Crystal; Symmetry; Theory; Result; experiment
TlCaHfF7; Cmcm; r²SCAN; "crystal density 5.69 g/cm^3; energy above the convex hull of competing phases -2 meV/atom; crystal binding energy relative to isolated atoms 5.41 eV/atom"; -
Mn3FeIr6; I4/mmm, #139; r²SCAN; "crystal density 16.67 g/cm^3; energy above the convex hull of competing phases 42 meV/atom; crystal binding energy relative to isolated atoms 6.00 eV/atom; density of states at the Fermi energy 0.75 per eV per atom"; -
SnGeTe2; R-3m; r²SCAN+rVV10; "crystal density 6.41 g/cm^3; energy above the convex hull of competing phases 36 meV/atom; crystal binding energy relative to isolated atoms 3.27 eV/atom"; -
Li2BaTh3Ge4; R-3m, #166; r²SCAN; "crystal density 7.19 g/cm^3; energy above the convex hull of competing phases 4 meV/atom; crystal binding energy relative to isolated atoms 4.58 eV/atom; density of states at the Fermi energy 0.23 per eV per atom"; -
NH4ClO3; R3m; r²SCAN+D4; "crystal density 1.99 g/cm^3; energy above the convex hull of competing phases 376 meV/atom"; density = 1.91 g/cm³ (trigonal)
TiTaIr6B; P4/nmm; r²SCAN; "crystal density 18.48 g/cm^3; energy above the convex hull of competing phases 53 meV/atom; crystal binding energy relative to isolated atoms 7.52 eV/atom; density of states at the Fermi energy 0.43 per eV per atom"; -
cubic perovskite barium metastannate; -; r²SCAN; "crystal density 7.16 g/cm^3; energy above the convex hull of competing phases -36 meV/atom; crystal binding energy relative to isolated atoms 5.23 eV/atom"; density = 7.232 g/cm³ (perovskite type, X-ray cell volume)
Sr3PtCu2As3; P-62m; r²SCAN+rVV10; "crystal density 6.63 g/cm^3; crystal binding energy relative to isolated atoms 4.27 eV/atom; density of states at the Fermi energy 0.177 per eV per atom"; -
ZrMn2N; P4/nmm, #129; r²SCAN+rVV10; "crystal density 6.77 g/cm^3; energy above the convex hull of competing phases 54 meV/atom; crystal binding energy relative to isolated atoms 5.38 eV/atom; density of states at the Fermi energy 0.55 per eV per atom"; -
ScZr5Al2; I4/mmm, #139; r²SCAN; "crystal density 5.49 g/cm^3; energy above the convex hull of competing phases 15 meV/atom; crystal binding energy relative to isolated atoms 5.25 eV/atom; density of states at the Fermi energy 0.85 per eV per atom"; -
YNbGe; P4/nmm, #129; r²SCAN; "crystal density 6.63 g/cm^3; crystal binding energy relative to isolated atoms 5.57 eV/atom; density of states at the Fermi energy 0.324 per eV per atom"; -
Mn2Si3; P-4c2; r²SCAN; "crystal density 5.16 g/cm^3; crystal binding energy relative to isolated atoms 4.22 eV/atom; density of states at the Fermi energy 0.14 per eV per atom"; -
InS (indium(II) sulfide); C2/m, #12; optB86b-vdW; "crystal density 5.21 g/cm^3; energy above the convex hull of competing phases 8 meV/atom"; InS (orthorhombic, Pnnm): density = 5.2 g/cm³ (298 K)
Cs3Sb2Te3; R3, #146; r²SCAN+rVV10; "crystal density 4.51 g/cm^3; energy above the convex hull of competing phases 64 meV/atom; crystal binding energy relative to isolated atoms 2.72 eV/atom"; -
Sr2BiRuO6; C2/m, #12; r²SCAN; "crystal density 6.75 g/cm^3; energy above the convex hull of competing phases 35 meV/atom; crystal binding energy relative to isolated atoms 4.95 eV/atom"; -
CuScS2; P3m1; r²SCAN+rVV10; "crystal density 4.00 g/cm^3; energy above the convex hull of competing phases -30 meV/atom; crystal binding energy relative to isolated atoms 5.12 eV/atom"; -
KB3CN2; Amm2, #38; r²SCAN; "crystal density 2.03 g/cm^3; crystal binding energy relative to isolated atoms 6.15 eV/atom"; -
Mn3Fe3Si2; Im-3m, #229; GGA-PBE; "crystal density 7.03 g/cm^3; energy above the convex hull of competing phases 97 meV/atom; crystal binding energy relative to isolated atoms 4.69 eV/atom; density of states at the Fermi energy 0.58 per eV per atom"; -
NaAuTe; P21/m, #11; r²SCAN; "crystal density 6.43 g/cm^3; energy above the convex hull of competing phases 15 meV/atom; crystal binding energy relative to isolated atoms 2.87 eV/atom"; -
Sr2FeIrO6; I4/mmm; r²SCAN; "crystal density 7.09 g/cm^3; energy above the convex hull of competing phases 14 meV/atom; crystal binding energy relative to isolated atoms 5.32 eV/atom; density of states at the Fermi energy 0.28 per eV per atom"; -
YIrSi; Pnma, #62; GGA-PBE; "crystal density 9.47 g/cm^3; energy above the convex hull of competing phases -45 meV/atom; crystal binding energy relative to isolated atoms 6.43 eV/atom; density of states at the Fermi energy 0.38 per eV per atom"; -
Zn3PF3; I4mm, #107; r²SCAN+rVV10; "crystal density 4.47 g/cm^3; energy above the convex hull of competing phases 56 meV/atom; crystal binding energy relative to isolated atoms 3.33 eV/atom"; -
ordered Cd0.5Zn0.5Se; P3m1, #156; GGA-PBEsol; "crystal density 5.511 g/cm^3; mean distance to the closest neighbouring atom 2.495 Å; lattice parameter a 4.131 Å; c-axis length 6.843 Å; average Se-site bond length (4 nearest neighbors) 2.545 Å"; -
Na2Tl; I4/mmm, #139; r²SCAN; "crystal density 4.82 g/cm^3; energy above the convex hull of competing phases 37 meV/atom; crystal binding energy relative to isolated atoms 1.52 eV/atom; density of states at the Fermi energy 0.49 per eV per atom"; -